Q: What does r2SCAN meta-GGA give for the (11-2) surface of Na2ZrTeO6 (P21/c)?
A: The surface energy is 1.43 J/m2.